Calculated properties

With r2SCAN+rVV10 and r2SCAN, we obtain for CdZnTe2 (space group P-4m2) a longitudinal e_max of 0.04 C m⁻², a max. longitudinal piezo coefficient d of 0.7 pC/N, a maximum shear piezoelectric coefficient d of 1.6 pC/N, a magnitude of the hydrostatic piezoelectric coefficient dh of 0.0 pC/N, an effective g33 along the optimum direction of 8.0 mV m/N and a largest squared electromechanical coupling coefficient for thickness vibration of 0.0 %.